Calculated properties

monoclinic CuCoTeO6 (Pc) by r2SCAN+U → spacing between the uppermost valence band and the next one of like spin 0.00 eV
trigonal lithium calcium phosphate (P31c) by r²SCAN (remark: without LO-TO splitting) → highest phonon wavenumber at q = 0 (without LO–TO splitting) 1142 1/cm